With r2SCAN, we obtain for BeCN₂ (I4̄2d, no. 122) a largest phonon frequency in the Brillouin zone of 2295 cm^-1, a highest zone-centre LO frequency of 2295 cm^-1, an average phonon wavenumber of 696 cm^-1, a Debye temperature θD from the average phonon frequency of 1336 K, a widest gap in the phonon density of states of 732 cm^-1 and a ZPE of 129.5 meV atom⁻¹.
Calculations on Ba₂CaNpS₆ (P2₁/c, no. 14) with r²SCAN+rVV10 yield an energy above the hull (EAH) of 84 meV atom⁻¹, an atomisation energy per atom of 5.01 eV/atom, a D_calc of 4.57 g/cc and a ΔHf (incl. SOC) of -2.023 eV/atom.
With rVV10, we obtain for an Ag-on-Ta substitution in TaS₂ (R3̄m, no. 166) (substituted fraction x = 1/8) an average DOS within approximately ±0.4 eV of the Fermi level of 0.486 states/eV per atom.
With r2SCAN, we obtain for Au₂InGa (P2₁/m, no. 11) an average Bader charge of Au of -0.73 e, an average Bader charge of In of 0.76 e and an average Bader charge of Ga of 0.69 e.